r2SCAN+rVV10 run on I4/mcm Co2B (101) grown on I-43d Cu15Si4 (110) finished: ideal work of separation (W_sep) = 3.80 J/m2, shortest film–substrate distance = 2.08 Å, contact potential difference V_CPD = 0.120 eV
r²SCAN run on Ta2NbFe8Ga [P3m1], neutral Fe vacancy (site 4 of 4), 36-atom cell (remark: doubtful: the cells may be in different spin or electronic states, so their differences needn't come from the stated change) finished: electronic DOS in a window of about ±0.4 eV centered on the Fermi energy = 0.795 states/eV per atom, electron spin polarization in an energy window around EF = 3.25 %, total spin magnetic moment of the cell = 15.49 μ_B, maximum atom-resolved spin moment = 2.528 μ_B
HSE06 run on Ni3InSn2 [P6/mmm], +1.5% biaxial strain in the (0001) plane finished: minimum optical phonon frequency ω_min at the Γ point (imaginary modes negative) = 83.14 cm⁻¹
HSE06 run on Na2ZnSn2S6 [Fdd2] finished: ΔEf = -0.80 eV atom⁻¹
r2SCAN+U run on Sr2CrMoO6 [C2/m] finished: Cr quadrupolar coupling magnitude = 4.52 MHz, highest nuclear quadrupole resonance frequency of chromium = 2.26 MHz, electric field gradient Vzz at Mo = 6.69 ×10²¹ V/m², asymmetry parameter of the electric field gradient at Mo = 0.13, Mo quadrupolar coupling magnitude = 3.56 MHz, highest nuclear quadrupole resonance frequency of molybdenum = 1.06 MHz
r2SCAN+rVV10 with HSE06 band edges run on P212121 BaSiO3 (001)/P42/mnm GeO2 (100) interface finished: VBO (BaSiO3 − GeO2) = -0.944 eV, CBO (BaSiO3 − GeO2) = 1.77 eV
r2SCAN+rVV10 run on rhombohedral Ca4 Cd1 Se5 [R-3m] finished: hull distance = 24 meV atom⁻¹, atomisation energy per atom = 4.36 eV atom⁻¹, density = 4.41 g/cm^3
r2SCAN+rVV10 run on ScC3Bi4 [P3m1] finished: ΔEf = -0.11 eV atom⁻¹
r²SCAN run on tetragonal S4 Si1 Zn2 [I-42m] finished: energy spacing of the two uppermost valence bands = 0.56 eV
r²SCAN run on tetragonal O6 Sc2 W1 [P42/mnm] finished: Sc c-axis RMS displacement at 298 K = 0.061 Å, rms displacement of Sc perpendicular to c at 298 K = 0.076 Å, W c-axis RMS displacement at 298 K = 0.052 Å, rms displacement of W perpendicular to c at 298 K = 0.060 Å, O c-axis RMS displacement at 298 K = 0.070 Å, rms displacement of O perpendicular to c at 298 K = 0.079 Å
r²SCAN run on Gd3ZnAlS7 [P63] finished: centroid of the Gd-projected phonon DOS = 97 cm⁻¹, centroid of the Zn-projected phonon DOS = 151 cm⁻¹, centroid of the Al-projected phonon DOS = 336 cm⁻¹, centroid of the S-projected phonon DOS = 242 cm⁻¹
r2SCAN+rVV10 run on monoclinic Cr2 Mn1 S4 [C2/m] finished: net spin moment = 0.00 Bohr magnetons per atom [measured: Cr2 Mn1 S4 (spinel, Fd-3m): saturation moment per atom 0.171 μB (1.5 K, extrapolated to zero field, magnetization)]
PBE0 run on monoclinic ZrO2 [P21/c], complex formed by a H interstitial and a Ca-for-Zr substitution finished: transition level ε(1-/3-) measured from the VBM = 4.85 eV
r²SCAN run on orthorhombic Ir1 Ru3 [Immm], on the lattice of Fe3Ir finished: calculated band gap = 0.00 eV
r²SCAN run on cubic Ag1 Au1 Pd1 Y1 [F-43m] finished: plasma frequency = 6.01 eV, square root of the mean-square Fermi velocity = 8.50 ×10⁵ m/s, interconnect figure of merit ρλ = 11.7 ×10⁻¹⁶ Ω m²
r2SCAN+U run on orthorhombic Co1 Cr1 O4 [Cmcm] finished: TN = 10 K, mean-field critical temperature = 35 K, Curie–Weiss temperature = -11 K, spin-wave bandwidth = 6.6 meV, highest magnon speed = 2.2 km s⁻¹ [measured: Co1 Cr1 O4 (phase not stated): Néel temperature 14 K]
r²SCAN run on tetragonal Hf4 Mg1 Zr5 [P4/mmm] finished: hyperbolic bandwidth = 0.00 eV, mean interband ε″ (800–2500 nm) = 39
HSE06 run on β-Ga2O3 [C2/m], complex formed by a Ca-for-Ga substitution and a C-for-O substitution (remark: the host may rearrange around C_O–Ca_Ga(+3); C_O–Ca_Ga(+3) may not be converged) finished: total magnetisation (charge state +3) = 0 μ_B
r2SCAN+rVV10 run on monoclinic C18H8Cl4O2 [C2/c] finished: hull distance = 300 meV atom⁻¹, atomisation energy per atom = 5.34 eV atom⁻¹, density = 1.73 g/cm^3
r2SCAN shifted to the HSE06 gap run on monoclinic B2 Hf1 O5 [P21/c] finished: index of refraction at 589 nm along a principal axis tilted 27° from a = 1.90, nb(589 nm) = 1.91, n (λ = 589 nm, E at 26° to c) = 1.92
r²SCAN run on cubic Ni4 Sb12 Sr1 [Im-3] finished: ΔEf = -0.23 eV atom⁻¹
r2SCAN+rVV10 run on tetragonal As2 Eu1 Ni4 [P42/mnm] finished: maximum local moment m_max = 6.60 μ_B, magnetization = 0.00 T, absolute value of the spin polarization at EF = 0.00 %, FM stabilisation energy against the most favourable competing order = -16 meV per magnetic atom
r2SCAN+rVV10 run on F-43m ZrCoBi(110) on F-43m GaSb(110) finished: ideal work of separation (W_sep) = 2.16 J/m2, shortest film–substrate distance = 2.51 Å, interface dipole (ID) = -0.29 eV
r2SCAN+rVV10 run on MnTeI [Pmmn] finished: electric field gradient Vzz at I = -30.4 ×10²¹ V/m², asymmetry parameter of the electric field gradient at I = 0.07, I quadrupolar coupling magnitude = 506 MHz, highest nuclear quadrupole resonance frequency of iodine = 152 MHz